Within DFT-HSE06, Li₂CaPaSe₄ (lithium calcium protactinium selenide) [I-4m2] is found to have a computed band gap of 2.01 eV. Sr₂RhAu₃Ge₄ (strontium rhodium gold germanide) [P-4m2] was studied in DFT-r2SCAN, where its energy of formation equals -0.54 eV/atom. Within r2SCAN+U, AlCrW₂O₈ (aluminum chromium tungsten oxide) [P2/c] (at 600 kelvin) is found to have a frequency below which heat is carried (50%) of 74 cm-1 and a frequency below which heat is carried (90%) of 262 cm-1. Within r2SCAN + SOC, the Mo-Co-Pt compound MoCo₂Pt [I-4m2] is found to have an orbital moments (spins along c, Mo) of 0.004 μB and an orbital moments (spins along a, Mo) of -0.008 μB. Se_{Zn} in Zn₃SeS₂ [Cc] (Wyckoff position 4a (0.02, 0.41, 0.01)) was studied in r2SCAN with HSE06 band edges, where its zero phonon line (hole capture at charge -1) equals 2.00 eV, its relaxation energy (hole capture at charge -1) equals 0.94 eV, its mean phonon energy (hole capture at charge -1) equals 14 meV, its lower bound on the Huang Rhys factor (hole capture at charge -1) equals 68.8, its classical barrier to nonradiative capture (hole capture at charge -1) equals 0.30 eV and its emission peak if radiative (hole capture at charge -1) equals 1.06 eV. Within r2SCAN+rVV10, TlLa₂CuS₄ (thallium lanthanum copper sulfide) [Cmcm] is found to have an energy above hull of 25 meV/atom, a cohesive energy of 5.11 eV/atom, a density of 5.47 g/cm³ and a formation energy with spin-orbit coupling of -1.686 eV/atom. CaLa₂Sb₂ (calcium lanthanum antimonide) [P4/mbm] was studied in r2SCAN+rVV10, where its wavelength (dip in reflectance) equals 670 nm and its reflectance (dip in reflectance) equals 36 %. Within r2SCAN+rVV10 with HSE06 band edges, PtSeTe on SnS is found to have an electron barrier from the lower sheet into the upper of -0.665 eV. Ti₃C₂N [P-3m1] (in the unit cell of Zr₃C₂N) was studied in DFT-HSE06 (remark: without LO-TO splitting), where its top optical phonon equals 536 cm-1. Within DD-r2SCANH, Sr₂ZnO₃ (strontium zinc oxide) [Immm] is found to have a computed band gap of 4.59 eV. La₂Ru₂CPb₂ [C2/m] (external pressure of 2 GPa) was studied in DFT-r2SCAN, where its computed band gap equals 0.00 eV. In experiments on unstrained NbS (NiAs type, P63/mmc), a = 3.33, c = 6.39 Å. Within DFT-r2SCAN, NiAs-type niobium(II) sulfide (-1.5% biaxial strain parallel to (10-10)) is found to have a lattice constant c of 6.528 Å, a density of 6.745 g/cm³, a mean distance to the nearest neighbour of 2.507 Å, a shortest distance from Nb to its first shell of neighbours of 2.507 Å, a longest distance from Nb to its first shell of neighbours of 2.512 Å and a strain normal to the (10-10) plane of 1.580 %.